| Compound | Space group | Method | Result |
|---|---|---|---|
| SnO2 | Fd-3m, no. 227 | HSE06 | cell volume V 712.4 Å³; number of atoms in the cell 48; volume per atom 14.84 Å³ |
| NaWO2 | R-3m, no. 166 | LDA | volume of the conventional unit cell (hexagonal axes) 120.0 Å³; number of atoms in the cell 12 |